| compound | space group | case | theory | lowest optical phonon frequency at Γ (imaginary shown as negative) [cm⁻¹] |
|---|---|---|---|---|
| tetragonal IrIn6 | P4/mmm, tetragonal | biaxially strained by -3% in the (110) plane | r²SCAN | 24.63 |